At the r2SCAN+rVV10 level, Be2Ru(CN)6 (No. 71) shows a total spin moment of 0.00 μB/formula unit. At the r2SCAN level, ScCuSb (No. 156) shows a magnetic moment of 0.00 μB/formula unit. At the r2SCAN level, Pt8Ag14F (R-3m) shows a total spin moment of 0.00 μB/formula unit. At the r2SCAN level, Ni7RhPd2 (No. 5) (remark: another spin order may be lower) shows a net moment of 7.12 μB/formula unit.